Calculated properties

r²SCAN run on KCuCdTe2 (space group Pnma) finished: conventional cell volume (Z = 4) = 576.8 Å³
GGA-PBEsol run on Ni-Co-Cu-Al compound NiCo2CuAl2 (space group P-4m2) finished: cell volume V = 166.2 Å³, number of formula units Z = 2, volume per atom = 13.85 Å³
r²SCAN run on La3Al2B3O12 (space group Ia-3d) finished: cell volume (160 atoms) = 1646 Å³
GGA-PBE run on ZrVCo6 (space group P63/mmc) finished: volume of the unit cell (Z = 2) = 193.3 Å³, volume per atom = 12.08 Å³
r²SCAN run on AuCu3-type LuGa3 finished: cell volume V = 72.26 Å³, number of atoms in the cell = 4
GGA-PBEsol run on In2Sc3P3N2 (space group C2/m) finished: volume of the conventional unit cell (Z = 2) = 334.3 Å³
r2SCAN+D3(BJ) run on Rb2K2Sr3CaBi4 (space group Fmm2) finished: cell volume = 2147 Å³, number of atoms in the cell = 48
PET-OMat-S (machine-learned potential) run on Ti-Pd-Zn compound Ti2PdZn (space group P4mm) finished: cell volume = 62.70 Å³, number of atoms in the cell = 4
r2SCAN+D4 run on In2Ga2SSe3 (space group Pm) finished: cell volume V = 211.1 Å³, number of formula units Z = 1, volume per atom = 26.38 Å³
PET-OMAD-S (machine-learned potential) run on SnSi4Ge2C (space group Pm) finished: unit cell volume (8 atoms) = 153.9 Å³, volume per atom = 19.24 Å³
HSEsol run on cesium gold telluride CsAuTe (space group Pmma) finished: volume of the conventional unit cell = 234.0 Å³, number of atoms in the cell = 6
HSEsol run on Ru-Co compound Ru2Co3 (space group C2/m) (remark: doubtful) finished: unit cell volume = 121.9 Å³, number of atoms in the cell = 10
r2SCAN-L run on SiSe2 (space group C2221) finished: cell volume (24 atoms) = 687.4 Å³, volume per atom = 28.64 Å³
r2SCAN+SOC run on Ta-Pt compound TaPt (space group P4/mmm) finished: unit cell volume = 32.17 Å³, number of formula units Z = 1
r2SCAN+D3(BJ)+SOC run on francium potassium bromide FrK3Br4 (space group Cmmm) finished: unit cell volume = 625.7 Å³, number of atoms in the cell = 16
r²SCAN run on copper gallium aluminum sulfide CuGaAl2S5 (space group C2) finished: unit-cell volume = 726.1 Å³, number of formula units Z = 4, volume per atom = 20.17 Å³
r2SCAN+U+rVV10 run on LiCoVO4 (space group Imma) finished: cell volume (28 atoms) = 278.3 Å³
PET-OMat-S (machine-learned potential) run on Eu-Al-Ga compound EuAlGa3 (space group I4mm) finished: cell volume V (10 atoms) = 210.6 Å³
r²SCAN run on ScTi5 (space group P-62m) finished: volume of the unit cell = 109.7 Å³, number of atoms in the cell = 6, volume per atom = 18.28 Å³
r²SCAN run on holmium gold antimonide HoAuSb (space group F-43m) finished: unit cell volume = 305.8 Å³, number of atoms in the cell = 12
r²SCAN run on BaNbO2N (space group Pmc21) finished: unit cell volume = 144.4 Å³, number of atoms in the cell = 10
r2SCAN+rVV10 run on ZrBrCl (space group Pm) finished: unit cell volume (Z = 2) = 140.5 Å³, volume per atom = 23.41 Å³
r²SCAN run on yttrium sodium lead sulfide YNaPb2S4 (space group P2/m) finished: volume of the unit cell (8 atoms) = 195.4 Å³
SevenNet-0 (machine-learned potential) run on lead magnesium mercury sulfide Pb2MgHgS4 (space group Pmm2) finished: unit cell volume (8 atoms) = 188.4 Å³, volume per atom = 23.56 Å³
r²SCAN run on zinc ruthenium oxide Zn4RuO6 (space group R-3c) finished: unit-cell volume (hexagonal axes, Z = 6) = 771.3 Å³
LDA run on barium mercury bismuth hydride BaHgBiH (space group P4/nmm) finished: unit-cell volume = 188.3 Å³, number of formula units Z = 2, volume per atom = 23.54 Å³
r2SCAN+rVV10 run on Cs2KCd2Br7 (space group I4/mmm) finished: cell volume (24 atoms) = 844.3 Å³
r²SCAN run on potassium magnesium zirconium selenide K2MgZrSe4 (space group P2/m) finished: unit cell volume (Z = 1) = 210.1 Å³, volume per atom = 26.27 Å³
r²SCAN run on MgSc2S4 thiospinel finished: conventional cell volume = 1212 Å³, number of atoms in the cell = 56
LDA run on Tl2SbBi (space group P4/mmm) finished: unit cell volume = 114.6 Å³, number of formula units Z = 1, volume per atom = 28.66 Å³
r²SCAN run on Sr-Pt-Sn compound Sr2Pt2Sn (space group Immm) finished: unit cell volume (10 atoms) = 251.0 Å³
GGA-PBEsol run on BaSr3Co2Pd2N2 (space group Fmmm) finished: conventional cell volume (40 atoms) = 807.5 Å³